Computed values

rubidium lutetium oxide (RbLuO2) (R-3m, #166), evaluated at temperature T = 300 K / r2SCAN / upper cut-off frequency enclosing 50% of the integrated spectral thermal conductivity κ(ω): 85 cm-1 / upper cut-off frequency enclosing 90% of the integrated spectral thermal conductivity κ(ω): 154 cm-1
Pb2MgWO6 (Pnma), at 300 K / r2SCAN / upper cut-off frequency enclosing 50% of the integrated spectral thermal conductivity κ(ω): 41 cm-1 / upper cut-off frequency enclosing 90% of the integrated spectral thermal conductivity κ(ω): 323 cm-1
orthoferrite FeSmO3, evaluated at temperature T = 600 K / r2SCAN+U / upper cut-off frequency enclosing 50% of the integrated spectral thermal conductivity κ(ω): 66 cm-1 / upper cut-off frequency enclosing 90% of the integrated spectral thermal conductivity κ(ω): 254 cm-1
ThFe4P12 (Im-3), at 300 K / r2SCAN / upper cut-off frequency enclosing 50% of the integrated spectral thermal conductivity κ(ω): 167 cm-1 / upper cut-off frequency enclosing 90% of the integrated spectral thermal conductivity κ(ω): 263 cm-1
VO2F (Cc), at 300 K / r2SCAN / upper cut-off frequency enclosing 50% of the integrated spectral thermal conductivity κ(ω): 104 cm-1 / upper cut-off frequency enclosing 90% of the integrated spectral thermal conductivity κ(ω): 426 cm-1
sodium copper oxide (NaCuO2) (C2/m, #12), evaluated at temperature T = 300 K / r2SCAN / upper cut-off frequency enclosing 50% of the integrated spectral thermal conductivity κ(ω): 121 cm-1 / upper cut-off frequency enclosing 90% of the integrated spectral thermal conductivity κ(ω): 259 cm-1
MoWTe3Se (P-6m2, #187), evaluated at temperature T = 600 K / r2SCAN+rVV10 / upper cut-off frequency enclosing 50% of the integrated spectral thermal conductivity κ(ω): 56 cm-1 / upper cut-off frequency enclosing 90% of the integrated spectral thermal conductivity κ(ω): 95 cm-1
indium chromium vanadium oxide (In2CrVO6) (R3, #146), evaluated at temperature T = 600 K / r2SCAN+U / upper cut-off frequency enclosing 50% of the integrated spectral thermal conductivity κ(ω): 67 cm-1 / upper cut-off frequency enclosing 90% of the integrated spectral thermal conductivity κ(ω): 211 cm-1